First-principles data

We ran r2SCAN+U on CoIn(BO3)2 (R-3) and found that its mean atomic volume is 9.1 Å3/atom.
When PbS₂Sn (Pmc2₁, #26) is calculated with rVV10, the mean atomic volume is 26.5 Å3/atom.
When FrLuTe₂ (P6₃/mmc, #194) is calculated with PET-MAD-S 1.6 (machine-learned potential), the mean atomic volume is 38.8 Å3/atom.
We ran r2SCAN+rVV10 on GeIrSe (Pca2₁, #29) and found that its mean atomic volume is 17.9 Å3/atom.
When Y3Co2Cu (P4/mmm) is calculated with r2SCAN, the mean atomic volume is 20.0 Å3/atom.
When Ga₃Y₄Zn (P4/mmm, #123) is calculated with PET-OMat-S (machine-learned potential), the mean atomic volume is 22.8 Å3/atom.
When BGaN₂ (P6̄m2, #187) (under an applied pressure of 3 GPa) is calculated with r2SCAN+D4, the mean atomic volume is 11.6 Å3/atom.
When AlGaN₂ (P3m1, #156) is calculated with rev-vdW-DF2, the mean atomic volume is 11.1 Å3/atom.
When CdCl₆RbTi (Cc, #9) is calculated with r2SCAN+U+rVV10, the mean atomic volume is 29.6 Å3/atom.
When Ca2Pd2Ga (Fdd2) is calculated with r2SCAN, the mean atomic volume is 21.6 Å3/atom.
When Al₅Pd₂Pt (I4/mmm, #139) is calculated with optPBE-vdW, the mean atomic volume is 15.1 Å3/atom.
When FNa₅O₁₆Si₄Y₄ (I4̄, #82) is calculated with r2SCAN, the mean atomic volume is 12.0 Å3/atom.
When Li6VSe4Br3 (R3) is calculated with r2SCAN, the mean atomic volume is 24.4 Å3/atom.
When AlIrLa (Pbcm, #57) is calculated with r2SCAN, the mean atomic volume is 21.5 Å3/atom.
We ran PBEsol on CdHgS₂ (I4̄2d, #122) ((100) biaxial strain, ε = +0.5%) and found that its mean atomic volume is 25.1 Å3/atom.
We ran r2SCAN+U on BiCu₂O₆V (P1̄, #2) and found that its mean atomic volume is 12.8 Å3/atom.
We ran CHGNet 0.3.0 (machine-learned potential) on AlSiTa (P2₁/m, #11) ((010) biaxial strain, ε = -0.75%) and found that its mean atomic volume is 15.5 Å3/atom.
We ran r2SCAN on Co₂PtSc₅ (I4/mcm, #140) and found that its mean atomic volume is 18.6 Å3/atom.
We ran r2SCAN+rVV10 on a disordered solid solution of Pb₀.₇₃₃Ag₀.₂₆₇Te (Fm3̄m, #225) and found that its mean atomic volume is 31.4 Å3/atom.
We ran r2SCAN on BiIn₂O₈Te (Cmmm, #65) and found that its mean atomic volume is 13.1 Å3/atom.
When Al₂In₄NP₅ (Pm, #6) is calculated with r2SCAN, the mean atomic volume is 22.0 Å3/atom.
When Ca₅FeMn₇O₂₄Sr₃ (Cm, #8) is calculated with r2SCAN+U, the mean atomic volume is 10.7 Å3/atom.
When Cu₂O₂Sr (I4₁/amd, #141) is calculated with vdW-DF3-opt2, the mean atomic volume is 14.6 Å3/atom.
When CSnTi₃ (Cmcm, #63) is calculated with r2SCAN, the mean atomic volume is 15.4 Å3/atom.